Computed values

Within r2SCAN, BaIrIn in P2_1/c is found to have a colour CIELAB (L*) of 72, a colour CIELAB (a*) of 1, a colour CIELAB (b*) of 3 and a colour CIELAB (C*) of 3.
DyCu2Ge2 in I4/mmm was studied in r2SCAN, where its colour CIELAB (L*) equals 75, its colour CIELAB (a*) equals 4, its colour CIELAB (b*) equals 0.00 and its colour CIELAB (C*) equals 4.
ZrAuZn in P-62m was studied in r2SCAN, where its colour CIELAB (L*) equals 81, its colour CIELAB (a*) equals -1, its colour CIELAB (b*) equals 7 and its colour CIELAB (C*) equals 7.
Within r2SCAN, CaAu4Al in Cmcm is found to have a colour CIELAB (L*) of 91, a colour CIELAB (a*) of -1, a colour CIELAB (b*) of 4 and a colour CIELAB (C*) of 5.